First-principles data

r2SCAN meta-GGA predicts that LaNiPbH2 (P63/mmc, no. 194) has a mean screening shift of Ni 2p3/2 of -0.07 eV.

r2SCAN meta-GGA gives YNi2Bi2 (P-3m1, no. 164) (element: Ni) a mean screening shift of Ni 2p3/2 of -0.15 eV.